Calculated properties

When Cs2TeF6 (#225) is calculated with r²SCAN+rVV10, the cell volume V (36 atoms) is 762.1 Å³.
We ran HSE on chalcopyrite CdSnAs2 and found that its unit cell volume (Z = 4) is 452.1 Å³ and its volume per atom is 28.26 Å³.
When Dy2Co2In (#65) is calculated with r²SCAN, the cell volume V (Z = 2) is 207.5 Å³ and the volume per atom is 20.75 Å³.
When WS3 (P-421m) is calculated with PET-MAD-S 1.6 (machine-learned potential) (remark: doubtful), the unit cell volume (16 atoms) is 533.4 Å³ and the volume per atom is 33.34 Å³.
We ran r²SCAN on AgIn6Sn (#123) and found that its cell volume V (Z = 1) is 199.4 Å³.
When ScSnSe2I (I-4m2) is calculated with GGA-PBE, the volume of the unit cell (Z = 2) is 341.8 Å³.
We ran DFT-LDA on CuGaZn (P4/nmm) and found that its unit cell volume is 89.93 Å³, its number of atoms in the cell is 6 and its volume per atom is 14.99 Å³.
We ran vdW-DF3-opt2 on TaPtS3Se (#156) and found that its unit cell volume is 118.5 Å³ and its number of formula units Z is 1.
When SrPtPdO6 (#149) is calculated with r²SCAN, the unit cell volume is 125.6 Å³ and the number of formula units Z is 1.
We ran DFT-LDA on ScZrSnC (P-3m1) and found that its unit-cell volume is 138.5 Å³ and its number of atoms in the cell is 8.
We ran optB88-vdW on Cs3K2AuSb2 (R-3m) and found that its cell volume (hexagonal axes) is 1001 Å³ and its number of atoms in the cell is 24.
When double perovskite Ca3WO6 is calculated with BLYP, the unit cell volume (Z = 2) is 270.4 Å³.